orthorhombic Al8N2P4SbAs in Fmm2, no. 42 by r2SCAN meta-GGA => longest As bond length in the first coordination shell 2.420 Å